Calculated properties

When Hf2ZrMn in Cmcm is calculated with DFT (r2SCAN), the N(E_F) including spin-orbit coupling is 0.72 per eV per atom and the cohesive energy including spin-orbit coupling is 5.21 eV per atom.
In experiments on TaS2 (phase not stated), the cohesive energy is 5.87 eV per atom. When TaS2 in R-3m is calculated with r2SCAN+rVV10, the N(E_F) including spin-orbit coupling is 0.51 per eV per atom and the cohesive energy including spin-orbit coupling is 5.84 eV per atom.
When HfZrNi in Ima2 is calculated with DFT (r2SCAN), the N(E_F) including spin-orbit coupling is 0.82 per eV per atom and the cohesive energy including spin-orbit coupling is 5.70 eV per atom.
When TiNb4Sn in #65 is calculated with DFT (r2SCAN), the N(E_F) including spin-orbit coupling is 0.67 per eV per atom.
When Fe3Rh4Sn in #123 is calculated with DFT (r2SCAN), the N(E_F) including spin-orbit coupling is 0.36 per eV per atom.
We ran DFT (r2SCAN) on HfNb2Zn6 in #166 and found that its N(E_F) including spin-orbit coupling is 0.36 per eV per atom and its cohesive energy including spin-orbit coupling is 3.22 eV per atom.
We ran DFT (r2SCAN) on ScPdSn2 in #139 and found that its N(E_F) including spin-orbit coupling is 0.52 per eV per atom.
When HfNbRh6 in P-6m2 is calculated with DFT (r2SCAN), the N(E_F) including spin-orbit coupling is 0.85 per eV per atom and the cohesive energy including spin-orbit coupling is 6.14 eV per atom.
When ScMnRhPt in #216 is calculated with DFT (r2SCAN), the N(E_F) including spin-orbit coupling is 0.32 per eV per atom and the cohesive energy including spin-orbit coupling is 5.31 eV per atom.
When La5Pb3Sb in #193 is calculated with DFT (r2SCAN), the N(E_F) including spin-orbit coupling is 0.31 per eV per atom.
When Sn5Sb4Te in #71 is calculated with r2SCAN+rVV10, the N(E_F) including spin-orbit coupling is 0.39 per eV per atom.
We ran DFT (r2SCAN) on Nb14PtGa in #65 and found that its N(E_F) including spin-orbit coupling is 0.91 per eV per atom.
We ran DFT (r2SCAN) on TaSi in #198 and found that its N(E_F) including spin-orbit coupling is 0.30 per eV per atom and its cohesive energy including spin-orbit coupling is 6.55 eV per atom.
We ran DFT (r2SCAN) on Pt3Bi2 in Ibam and found that its N(E_F) including spin-orbit coupling is 0.32 per eV per atom.
We ran DFT (r2SCAN) on Ag2SbS3 in Immm and found that its N(E_F) including spin-orbit coupling is 0.38 per eV per atom.
We ran DFT (r2SCAN) on Tl3Cr2PaS6 in #12 and found that its N(E_F) including spin-orbit coupling is 0.34 per eV per atom.
When Ta3SnB2 in #194 is calculated with DFT (r2SCAN), the N(E_F) including spin-orbit coupling is 0.34 per eV per atom.
When CaPdSn4 in P21/m is calculated with DFT (r2SCAN), the N(E_F) including spin-orbit coupling is 0.43 per eV per atom.
We ran DFT (r2SCAN) on YAu2Al3 in P6/mmm and found that its N(E_F) including spin-orbit coupling is 0.25 per eV per atom.
We ran DFT (r2SCAN) on Y3Al2Sn4 in #12 and found that its N(E_F) including spin-orbit coupling is 0.36 per eV per atom.
When CuAu3 in #139 is calculated with DFT (r2SCAN), the N(E_F) including spin-orbit coupling is 0.27 per eV per atom.
When Ag5Au6Ga in #71 is calculated with DFT (r2SCAN), the N(E_F) including spin-orbit coupling is 0.28 per eV per atom.
We ran DFT (r2SCAN) on SrAuIn in #62 and found that its N(E_F) including spin-orbit coupling is 0.40 per eV per atom.
When PbHgMnO4 in Imma is calculated with r2SCAN+U, the N(E_F) including spin-orbit coupling is 0.10 per eV per atom.
We ran DFT (r2SCAN) on Mg2IrSn2 in #12 and found that its N(E_F) including spin-orbit coupling is 0.37 per eV per atom.
When Mg2PdBi2 in Ibam is calculated with DFT (r2SCAN), the N(E_F) including spin-orbit coupling is 0.47 per eV per atom.
When LaIrSi in #198 is calculated with DFT (r2SCAN), the N(E_F) including spin-orbit coupling is 0.31 per eV per atom and the cohesive energy including spin-orbit coupling is 6.05 eV per atom.
We ran DFT (r2SCAN) on MoCr2Pt9 in #123 and found that its N(E_F) including spin-orbit coupling is 1.01 per eV per atom.
When Hf6NbIn5 in Cmmm is calculated with DFT (r2SCAN), the N(E_F) including spin-orbit coupling is 0.56 per eV per atom.
When NaNiUSe3 in #63 is calculated with DFT (r2SCAN), the N(E_F) including spin-orbit coupling is 0.40 per eV per atom.
We ran DFT (r2SCAN) on AuSn2 in I4/mcm and found that its N(E_F) including spin-orbit coupling is 0.36 per eV per atom.
When La5YTe6 in C2/m is calculated with r2SCAN+rVV10, the N(E_F) including spin-orbit coupling is 0.66 per eV per atom.